Crystal  Space group  Case  Functional  Energy of hydrogen adsorption with the regularized-restored SCAN (r²SCAN) functional [eV]  Energy of nitrogen adsorption with the regularized-restored SCAN (r²SCAN) functional [eV]  r2SCAN adsorption energy of H relative to that of N [eV]
Ni5GeAs  P63cm  slab: large  DFT (r2SCAN)  -0.84  -0.64  -0.205